DFT (r2SCAN) run on BeInAlTeSe3 (P1, #1), pressure: 1.5 GPa finished: largest Se–ligand distance in the first coordination shell = 2.606 Å, relative volume change = -3.197 %
DFT (r2SCAN) run on Cs2KRbAu4Se4 (Imm2, #44), -1% axial strain in the [100] direction finished: largest Se–ligand distance in the first coordination shell = 2.443 Å, mean transverse strain ε_trans = 0.040 %